* CuMn2CrN (P-4m2): r²SCAN field gradient Vzz (Cr) -6.71 ×10²¹ V/m², field gradient's asymmetry (Cr) 0.00, quadrupole coupling size (Cr) 24.3 MHz, highest NQR line (Cr) 12.2 MHz, field gradient Vzz (Mn) -8.36 ×10²¹ V/m², field gradient's asymmetry (Mn) 0.08